monoclinic ordered Mo0.5W0.5Pt2 (C2/m, No. 12), under biaxial strain of -1.6% in the (100) plane by r2SCAN → volume per atom 14.9 Å3/atom